PBEsol+DMFT gives copper dibromide (CuBr2) (Pa-3, cubic) an electronic heat capacity coefficient γ of 9.858 mJ/(mol K²).
r²SCAN gives neodymium orthoantimonate (NdSbO4) (P21/c, monoclinic) an isochoric heat capacity (50 K) of 18.0 J/(mol K), an isochoric heat capacity (100 K) of 47.4 J/(mol K), an isochoric heat capacity (200 K) of 90.6 J/(mol K), an isochoric heat capacity (298 K) of 114.6 J/(mol K), an isochoric heat capacity (600 K) of 138.6 J/(mol K) and an isochoric heat capacity (1000 K) of 145.2 J/(mol K).
r²SCAN gives Sr3Rh4Sn4 (I-43m, cubic) an energy above hull of 0.0 meV/atom, a cohesive energy of 4.36 eV/atom, a states at Fermi level of 0.45 per eV per atom, an unenhanced Sommerfeld coefficient of 11.6 mJ/(mol K²), a density of 7.15 g/cm³ and a formation energy with spin-orbit coupling of -0.703 eV/atom.
r²SCAN predicts that RbSb(SO4)F2 (Pna21, orthorhombic) has a vibrational entropy (50 K) of 40.5 J/(mol K), a vibrational entropy (100 K) of 95.4 J/(mol K), a vibrational entropy (200 K) of 179.1 J/(mol K), a vibrational entropy (298 K) of 240.3 J/(mol K), a vibrational entropy (600 K) of 370.8 J/(mol K) and a vibrational entropy (1000 K) of 477.9 J/(mol K).